WMoCuAl5 (space group P4/mmm, No. 123) | DFT (PBEsol) | unit cell volume (Z = 1) 115.2 Å³
Cs2CoP2 (space group Cmcm, No. 63) | DFT (PBE) | unit cell volume 619.6 Å³ | number of formula units Z 4 | volume per atom 30.98 Å³